Computed values

compound, symmetry, theory, stiffness coefficient c44 [GPa], stiffness coefficient c55 [GPa], stiffness coefficient c66 [GPa]
Hf3S, Cmcm, r2SCAN, 55.3, 90.9, 65.9